First-principles data

Within HSEsol, AgNiCoO4 (Pna2_1) is found to have a unit cell volume (Z = 4) of 320.0 Å³.

Within r2SCAN, half-Heusler NbRuSb is found to have a unit cell volume (Z = 4) of 233.9 Å³ and a volume per atom of 19.49 Å³.

Within PBEsol, HfAuAl (P-6m2) is found to have a volume of the conventional unit cell (3 atoms) of 52.86 Å³ and a volume per atom of 17.62 Å³.

Ti6CoSb2 (P-62m) was studied in r2SCAN, where its unit-cell volume equals 156.3 Å³, its number of atoms in the cell equals 9 and its volume per atom equals 17.37 Å³.

ScAlN2 (C2/m) was studied in LDA, where its unit cell volume (16 atoms) equals 179.5 Å³ and its volume per atom equals 11.22 Å³.

Within r2SCAN+D3(BJ), AgC6F5 (Cmcm) is found to have a volume of the unit cell (Z = 4) of 601.6 Å³ and a volume per atom of 12.53 Å³.

Within r2SCAN+rVV10, La3HfO (Pm-3m) is found to have a volume of the conventional unit cell of 129.0 Å³ and a number of formula units Z of 1.

Within vdW-DF2, InBN2 (P-6m2) is found to have a cell volume V (4 atoms) of 69.69 Å³ and a volume per atom of 17.42 Å³.

Within optB88-vdW, SrZn2N2 (P2/m) is found to have a cell volume (Z = 1) of 75.27 Å³.

Fe4IrGa5 (P4/mmm) was studied in LDA, where its volume of the conventional unit cell equals 116.8 Å³, its number of formula units Z equals 1 and its volume per atom equals 11.68 Å³.

Cu2GaSi (P4/mmm) was studied in PET-OMat-S (machine-learned potential), where its cell volume equals 53.79 Å³, its number of atoms in the cell equals 4 and its volume per atom equals 13.45 Å³.

W5Pd4Si4 (I4/m) was studied in PBE, where its unit cell volume equals 386.9 Å³, its number of formula units Z equals 2 and its volume per atom equals 14.88 Å³.

Within PBE, HfTiS4 (Pc) is found to have a unit cell volume of 225.2 Å³ and a number of atoms in the cell of 12.

Within r2SCAN0, Cs2PtIClBr2 (Pm) is found to have a volume of the unit cell (7 atoms) of 297.5 Å³.

Within PET-OMAD-S (machine-learned potential), Hg2Zn2P2BrCl (P3m1) is found to have a unit cell volume of 194.2 Å³, a number of atoms in the cell of 8 and a volume per atom of 24.28 Å³.

Fe2Co2PtNi (P4/mmm) was studied in MACE-MPA-0 (machine-learned potential), where its cell volume (Z = 1) equals 73.30 Å³ and its volume per atom equals 12.22 Å³.